Simulation summary

[DFT (r2SCAN)] Sr₁₂Ag₆In [Im3̄]: energy above the convex hull = 39 meV/atom, cohesive energy per atom = 2.39 eV/atom, density of states at the Fermi level = 0.77 per eV per atom, γ_bare = 34.6 mJ/(mol K²), crystal density = 4.24 g/cm3
[PBEsol+DMFT] Hf₂ZrMoN₂ [Amm2]: electronic specific heat coefficient = 8.364 mJ/(mol K²)
[r²SCAN+U] Li₂Co(SO₄)₂ [P2₁/c]: Cv (T = 50 K) = 30 J/(mol K), Cv (T = 100 K) = 84 J/(mol K), Cv (T = 200 K) = 161 J/(mol K), Cv (T = 298 K) = 209 J/(mol K), Cv (T = 600 K) = 278 J/(mol K), Cv (T = 1000 K) = 306 J/(mol K)
[DFT (r2SCAN)] La₂Ag₄Ga₃Sn [P4̄m2]: energy above the convex hull = 85 meV/atom, cohesive energy per atom = 3.53 eV/atom, density of states at the Fermi level = 0.51 per eV per atom, γ_bare = 12.0 mJ/(mol K²), crystal density = 7.84 g/cm3, formation energy with SOC = -0.422 eV/atom